Formula & Space group & Theory & Remark & Result \\
\hline
I$_{8}$SeTl$_{10}$ & P1 & PBE & - & unit cell volume (19 atoms) 882.2 Å³ \\
LaSiGeTaO$_{8}$ & I-4m2, tetragonal & PBE & - & unit cell volume (Z = 2) 299.6 Å³ \\
Rh-Ni-Al compound Rh$_{2}$NiAl$_{3}$ & P4/mmm & SevenNet-l3i5 (machine-learned potential) & - & unit cell volume (6 atoms) 79.04 Å³ \\
NSYZn & R-3m & PET-OMat-S+D3(BJ) (machine-learned potential) & - & unit cell volume (hexagonal axes) 409.1 Å³; number of formula units Z 6 \\
AlThTaO6 & Cm & r²SCAN & - & unit cell volume 233.5 Å³; number of atoms in the cell 18 \\
cesium praseodymium bismuth sulfide (Cs$_{2}$PrBiS$_{4}$) & P2/m & r2SCAN+rVV10 & - & unit cell volume 246.2 Å³; number of formula units Z 1 \\
Li$_{3}$O$_{2}$PS$_{2}$ & Fmm2 & MACE-MPA-0 (machine-learned potential) & doubtful: it relaxed to a cell whose proportions differ from the given one's by over 8% & unit cell volume (32 atoms) 460.8 Å³ \\
Pd-Al-Sn compound PdAlSn & F-43m & r²SCAN & - & unit cell volume (12 atoms) 234.0 Å³ \\